{"compound": "monoclinic TiMo2Si3Ge3", "space_group": "C2, monoclinic", "method": "LDA", "unit-cell volume [Å³]": 253.0, "number of formula units Z": 2}
{"compound": "orthorhombic Ag5Cu", "space_group": "Pmmm, orthorhombic", "method": "GAM", "unit-cell volume [Å³]": 109.3, "number of atoms in the cell": 6, "volume per atom [Å³]": 18.21}
{"compound": "monoclinic K2CuF4", "space_group": "P21/c, monoclinic", "method": "r²SCAN", "unit-cell volume [Å³]": 225.1, "number of atoms in the cell": 14, "volume per atom [Å³]": 16.08}
{"compound": "orthorhombic TiV3O8", "space_group": "Pmm2, orthorhombic", "method": "PBE", "remark": "doubtful: the cells may differ in a second way, such as a distortion that only some of them made, so their differences needn't come from the stated change", "unit-cell volume (Z = 2) [Å³]": 244.2}